When Ba2MgZn3Si4 (space group P-4m2) is calculated with r2SCAN, the orbital-resolved DOS at EF for Ba 5d (eV⁻¹ per Ba atom) is 0.16, the orbital-resolved DOS at EF for Zn 3d (eV⁻¹ per Zn atom) is 0.014 and the orbital-resolved DOS at EF for Si 3p (eV⁻¹ per Si atom) is 0.40.
We ran a dielectric-dependent hybrid+SOC on the junction between BaGe0.5Ti0.5O3 and Sr0.5Ba0.5TiO3, coherently strained to (001)-oriented BaGe0.5Ti0.5O3 and found that its valence band offset (BaGe0.5Ti0.5O3 relative to Sr0.5Ba0.5TiO3) is -0.127 eV, its calculated band gap of BaGe0.5Ti0.5O3 is 4.279 eV and its calculated band gap of Sr0.5Ba0.5TiO3 is 3.278 eV.
We ran r2SCAN+rVV10 on RbFeS2 (space group C2/c) and found that its valence-band hole effective mass at an angle of 13° to c is 0.75 m_0, its hole effective mass along the b axis is 1.4 m_0 and its hole effective mass at 13° from the normal to the bc plane is 5.5 m_0.
We ran rev-vdW-DF2 on LuB2C2 (space group I4/mcm) and found that its heat of formation is -0.45 eV/atom.
We ran PBEsol on palladium at the gold position in LaAu2Ge2 (space group I4/mmm) (1/10 substitution) and found that its DOS within ~0.4 eV of EF is 0.306 states/eV per atom.
When Mg4NiRhCo2Sb4 (space group I222) is calculated with HSE06, the DOS within ~0.4 eV of EF is 0.252 states/eV per atom, the spin polarization around the Fermi energy is -6.42 % and the largest on-site spin moment is 1.749 μ_B.
When KNbS2 (space group P-6m2) is calculated with r2SCAN+rVV10, the heat of formation is -1.42 eV/atom.
We ran r2SCAN on Sr2Ni2Ir (space group Immm) and found that its net magnetic moment μ is 0.04 μ_B/atom.
When Na2AgP2O7 (space group C2/c) (at 300 kelvin) is calculated with r2SCAN, the lattice contribution to the thermal conductivity is 1.6 W/(m K), the lattice thermal conductivity without isotope scattering is 1.6 W/(m K), the lattice contribution to the thermal conductivity with 100 nm grains is 1.3 W/(m K), the lattice contribution to the thermal diffusivity is 0.74 mm²/s, the constant-volume heat capacity is 2.16 MJ/(m³ K) and the Cv-weighted anharmonic phonon linewidth as % of frequency is 4.1.
We ran r2SCAN+rVV10 on P-3m1 Ag2F(01-11) on Fm-3m YH2(111) and found that its work of separation (WoS) is 2.46 J/m2, its minimum atom–atom distance between film and substrate is 2.13 Å and its ΔΦ (Ag2F relative to YH2) is 1.80 eV.
We ran r2SCAN on Sc4AgIn (space group C2/m) and found that its 3d-projected electron count per Sc site in the occupied bands is 1.8, its Sc 3d-band center vs. EF (occupied states) is -1.30 eV, its 4d-projected electron count per Ag site in the occupied bands is 9.7, its Ag 4d-band center vs. EF (occupied states) is -5.27 eV, its 5s-projected electron count per In site in the occupied bands is 1.3 and its In 5s-band center vs. EF (occupied states) is -5.89 eV.
When TlCa2TaO6 (space group R3) is calculated with HSE06, the calculated bandgap is 3.97 eV.
When KSiBO4 (space group P31c) is calculated with r2SCAN, the hull distance is 25 meV atom⁻¹, the E_coh is 6.01 eV/atom and the mass density is 2.89 g cm⁻³.
We ran r2SCAN on Fe5CoB2 (space group Pmn2_1) and found that its V/N is 9.8 A^3/atom.
We ran r2SCAN with HSE06 band edges on an oxygen interstitial in RbSmO2 (space group R-3m) and found that its ZPL position for hole capture by a center of charge -2 is 3.02 eV, its reorganisation energy λ for hole capture by a centre of charge -2 is 1.28 eV, its mean energy of the phonons coupled to hole capture by a centre of charge -2 is 36 meV, its Huang–Rhys factor (lower bound) for hole capture in the -2 charge state is 35.7 and its peak photon energy emitted if hole capture by the -2 charge state is radiative is 1.74 eV.
When BaCu2CdF8 (space group I422) is calculated with r2SCAN+U, the net magnetic moment μ is 0.00 μ_B/atom.
We ran r2SCAN+rVV10 on K2As3 (space group Fmmm) and found that its effective mass of electrons is 1.10 m_0.
We ran HSE06 on NbSe (space group P-6m2) and found that its calculated bandgap is 0.00 eV.
When Au2Ga2Te3Se (space group C2) ((001)-plane biaxial strain: -3.6%, cell clamped out of plane) is calculated with r2SCAN (remark: without LO-TO splitting), the highest phonon wavenumber at q = 0 (without LO–TO splitting) is 248 cm^-1.
When PtTe (space group R-3m) is calculated with phonons alone in PBEsol, at 300 K, the electron MFP at 300 K is 9.3 nm.
When CdSn3S4 (space group R-3m) is calculated with N12 (remark: doubtful: it includes the strain energy of another functional's geometry), the heat of formation is -0.35 eV/atom.
When ZrMnPd14 (space group P4/mmm) is calculated with r2SCAN, the calculated bandgap is 0.00 eV.
When CsPuGeSe4 (space group P-1) is calculated with r2SCAN+rVV10, the average volume of cesium atoms by Bader partitioning is 38.7 Å^3, the average volume of plutonium atoms by Bader partitioning is 21.8 Å^3, the average volume of germanium atoms by Bader partitioning is 14.7 Å^3 and the average volume of selenium atoms by Bader partitioning is 35.5 Å^3.
We ran r2SCAN on YSc2MgAu4 (space group R-3m) (remark: metallic, and in good metals electrons carry most of the heat) and found that its B/G is 2.59, its vl is 3.74 km/s, its transverse elastic wave velocity vt is 1.89 km/s, its Debye sound velocity vD is 2.12 km/s, its Debye temperature is 232 K and its minimum lattice thermal conductivity is 0.57 W/(m K).
When ScPtZn2 (space group Pmmn) is calculated with r2SCAN, the orbital-resolved DOS at EF for Sc 3d (eV⁻¹ per Sc atom) is 0.80, the orbital-resolved DOS at EF for Pt 5d (eV⁻¹ per Pt atom) is 0.16 and the orbital-resolved DOS at EF for Zn 3d (eV⁻¹ per Zn atom) is 0.009.
We ran r2SCAN+SOC on Ca2MnAs2 (space group Ibam) and found that its magnetocrystalline anisotropy K is 0.044 MJ/m³ and its MAE is 0.033 meV per magnetic atom.
We ran r2SCAN+rVV10 on LaCuCl4 (space group I4_1/amd) and found that its hull distance is 82 meV atom⁻¹, its E_coh is 4.31 eV/atom and its mass density is 3.56 g cm⁻³.
We ran r2SCAN with HSE06 band edges on P on Al's site in InAlP2 (space group I-42d) (in the growth that favours it most) and found that its formation energy at the VBM for charge state +2 is -0.65 eV, its formation energy at the VBM for charge state +1 is 0.58 eV, its formation energy at the VBM for charge state 0 is 1.97 eV, its formation energy at the VBM for charge state -1 is 4.15 eV and its formation energy at the VBM for charge state -2 is 6.72 eV.
When FeTiWO6 (space group P4_2nm) is calculated with r2SCAN+U shifted to the HSE06 gap, the calculated E_onset − Eg is 0.27 eV, the threshold energy for direct absorption of 10 per micrometer is 2.64 eV, the direct contribution to the absorption coefficient at 589 nm is 3.7 per μm and the ideal PCE at 0.5 μm absorber thickness (direct transitions only) is 22.8 %.
We ran r2SCAN+SOC on Mn2NbSe6 (space group C2/m) and found that its mL(Nb) with the spin axis along [−0.60 0 1] is -0.010 μ_B and its Nb orbital magnetic moment (spin quantization axis along b) is -0.015 μ_B.
When Mn4Pd5Pt (space group C2/m) is calculated with r2SCAN, the relative change in magnetic moment per unit volumetric strain, (dM/M)/(dV/V) is 0.37 and the bulk modulus under hydrostatic loading is 154 GPa.
We ran r2SCAN on GdCuGe (space group P6_3/mmc) and found that its net magnetic moment μ is 0.00 μ_B/atom.